First-principles data

Crystal & Space group & System & Method & Remark & Result \\
\hline
TiNiP & Pnma & neutral vacancy on the P sublattice (VP), P-rich growth conditions & r2SCAN meta-GGA & - & defect formation energy (no ionic relaxation) 3.96 eV \\
MgPd4Ga3 & R3 & - & r2SCAN meta-GGA & - & unscreened Drude plasma energy 5.41 eV; smallest principal Drude plasma energy ħω_p 5.16 eV; lowest plasmon energy ħω_pl 13.22 eV; plasmonic FOM (−Re ε/Im ε) at 633 nm 0.11; absorptance averaged over the solar spectrum in the opaque limit 38 %; fraction of daylight transmitted by a 10-nm-thick film 27 % \\
MgNi4Sb2 & R-3m & - & MACE-MPA-0 (machine-learned potential) & doubtful: it relaxed to a cell whose proportions differ from the given one's by over 8%; without LO-TO splitting & highest Γ-point phonon frequency 205 cm^-1 \\
NbS2 & P6_3/mmc & - & optB86b-vdW & - & density of states N(E) averaged over approximately EF ± 0.4 eV 0.605 states/eV per atom \\